ScAsS4 (space group P-1)
functional: r2SCAN+rVV10
first-stage gravimetric sulfur release capacity: 12.9 %